AuBiAs6P8 [Pnma, no. 62] was studied in DFT (r2SCAN), where its cell volume V equals 1576 Å³ and its number of formula units Z equals 4.
In2Te [Cmcm] was studied in SevenNet-l3i5 (machine-learned potential), where its conventional cell volume equals 388.9 Å³ and its number of atoms in the cell equals 12.
HfMoTe4 [P2] was studied in vdW-DF, where its unit cell volume equals 187.8 Å³ and its number of atoms in the cell equals 6.
Within DFT (r2SCAN), Li24CoNb7O32 [Cm, no. 8] is found to have a cell volume of 1171 Å³ and a number of atoms in the cell of 128.
Within DFT (r2SCAN), double perovskite Ca3OsO6 is found to have a volume of the conventional unit cell (Z = 2) of 254.8 Å³.
Mo3CrN4 [C2/m, no. 12] was studied in SevenNet-0 (machine-learned potential), where its conventional cell volume equals 156.7 Å³ and its number of atoms in the cell equals 16.
LuBO3 [P-62c, no. 190] was studied in PBE0, where its volume of the conventional unit cell equals 247.8 Å³, its number of formula units Z equals 4 and its volume per atom equals 12.39 Å³.
Within DFT (r2SCAN), Mg2Zr2Ag [I4/mmm, no. 139] is found to have a unit cell volume of 211.2 Å³, a number of formula units Z of 2 and a volume per atom of 21.12 Å³.
Ca2HfRh4Al [I4/mmm, no. 139] was studied in DFT (r2SCAN), where its cell volume (Z = 2) equals 276.8 Å³.
Y3TaO7 [C2221] was studied in hybrid DFT (HSE06), where its unit cell volume equals 583.4 Å³, its number of formula units Z equals 4 and its volume per atom equals 13.26 Å³.
Within HISS, Cu2ZnPbSe4 [I-4, no. 82] is found to have a volume of the unit cell of 379.4 Å³, a number of atoms in the cell of 16 and a volume per atom of 23.71 Å³.
SrAg5Cd [I-4m2, no. 119] was studied in DFT-PBEsol, where its cell volume V equals 281.4 Å³ and its number of formula units Z equals 2.
Within vdW-DF2, CsBiS2 [R3m, no. 160] is found to have a unit cell volume (hexagonal axes) of 400.9 Å³ and a number of formula units Z of 3.
Within DFT (r2SCAN), Ti5SiSb3 [P63/mcm, no. 193] is found to have a unit cell volume (Z = 2) of 317.7 Å³.
PbSeO4 [C2/c, no. 15] was studied in DFT-PBEsol, where its unit-cell volume equals 373.7 Å³, its number of atoms in the cell equals 24 and its volume per atom equals 15.57 Å³.
Within r2SCAN+D3(BJ), Mo2WVSe5Te3 [Pm] is found to have a volume of the conventional unit cell of 268.1 Å³, a number of atoms in the cell of 12 and a volume per atom of 22.34 Å³.